Simulation summary

CaSb$_2$F$_{12}$ (C2)
functional: r2SCAN meta-GGA
powder SHG coefficient: 0.11 pm/V
max. d$_{SHG}$ (all polarizations parallel): 0.16 pm/V
Miller coefficient: 0.088 pm/V

HfNbP$_3$O$_{12}$ (R3c)
functional: r2SCAN meta-GGA
powder SHG coefficient: 1.68 pm/V
max. d$_{SHG}$ (all polarizations parallel): 2.74 pm/V
Miller coefficient: 0.185 pm/V

BaGeB$_2$Se$_6$ (P1)
functional: r2SCAN meta-GGA
powder SHG coefficient: 31.5 pm/V
max. d$_{SHG}$ (all polarizations parallel): 52.4 pm/V
Miller coefficient: 0.161 pm/V